CrTiN2 (Cmcm) by r²SCAN → volume of the unit cell 157.8 Å³, number of formula units Z 4, volume per atom 9.860 Å³
Sr3SbP (Pnma) by r2SCAN+rVV10 → volume of the unit cell (20 atoms) 722.6 Å³, volume per atom 36.13 Å³
Sr2HfBiO6 (P21/c) by MACE-MPA-0 (machine-learned potential) → volume of the unit cell 299.0 Å³, number of formula units Z 2
TlMgGaI2Br4 (C2) by r²SCAN → volume of the unit cell 623.2 Å³, number of formula units Z 2
MgFeIrSn (F-43m) by PBEsol → volume of the unit cell 236.7 Å³, number of atoms in the cell 16
RbBC8 (P-62m) by r2SCAN+rVV10 → volume of the unit cell 831.6 Å³, number of atoms in the cell 60, volume per atom 13.86 Å³
KHO (P2_1) by r2SCAN-L → volume of the unit cell 80.86 Å³, number of formula units Z 2
LiMgIn (P6_3/mmc) by r²SCAN → volume of the unit cell (6 atoms) 121.7 Å³, volume per atom 20.28 Å³
PCl9 (P4/nmm) by r2SCAN+D4 → volume of the unit cell 584.6 Å³, number of atoms in the cell 20
defect chalcopyrite CdGa2Te4 by r²SCAN → volume of the unit cell 459.5 Å³, number of formula units Z 2
AuCu2Sn (P-6m2) by PBEsol → volume of the unit cell 69.15 Å³, number of formula units Z 1
In2AlP2Sb (P-3m1) by PET-OMat-S (machine-learned potential) → volume of the unit cell (6 atoms) 131.4 Å³, volume per atom 21.91 Å³
PbLi2Sn (Fm-3m) by LDA → volume of the unit cell 323.0 Å³, number of formula units Z 4
Ag5Al (P-3m1) by PET-OMat-S (machine-learned potential) → volume of the unit cell 105.0 Å³, number of formula units Z 1
MgHg3Te4 (R3m) by r2SCAN+D4 → volume of the unit cell (hexagonal axes) 830.7 Å³, number of formula units Z 3
BaNiSe2O8 (R-3) by LAK → volume of the unit cell (hexagonal axes) 496.5 Å³, number of formula units Z 3